Simulation summary

Within PBEsol+DMFT at 600 K with a fixed double counting, Ir2MnAl in P4/mmm (double counting: fixed, kelvin: 600) is found to have a share of the density of states projected onto magnetic ions at the poorer gap edge in dynamical mean-field theory (0 if there is no gap or a wide band sets it) of 0.0 %. trigonal LiCdI3 in P3m1, No. 156 was studied in HSE06+D3, where its magnetic moment per atom equals 0.0 μB per atom. cubic CoCuBe4 in F-43m, No. 216 was studied in r2SCAN meta-GGA, where its magnetic moment per atom equals 0.0 μB per atom. Within WC, trigonal Mo2ZrCN2 in P3m1, No. 156 is found to have a DOS within ~0.2 eV of E_F of 0.509 states/eV per atom. Within PET-OMAD-S (machine-learned potential), WSi2Ru in Fm-3m is found to have a longitudinal wave velocity of the polycrystalline aggregate of 5.554 km/s, a transverse wave speed c_T in a polycrystalline solid of 2.507 km/s and a Θ_D (elastic) of 356.3 K. tetragonal LiFeP in P4/nmm, No. 129 was studied in r2SCAN meta-GGA, where its highest magnetic moment on any atom equals 2.37 μB, its magnetization equals 0.00 T and its ferromagnetic stabilization energy relative to the lowest competing magnetic order equals -168 meV per magnetic atom. Within HSE06 hybrid DFT, tetragonal In2AlPAs2 in I-4m2, No. 119 (constrained to the In2GaPAs2 lattice) is found to have a calculated band gap of 1.5 eV. rhombohedral RbBe2(BO3)F2 in R32, No. 155 was studied in r2SCAN meta-GGA, where its magnetic moment per atom equals 0.0 μB per atom.